First-principles data

[r2SCAN, harmonic] pyrope (Mg3Al2Si3O12): highest zone-centre mode frequency (LO/TO splitting included) = 1068 cm-1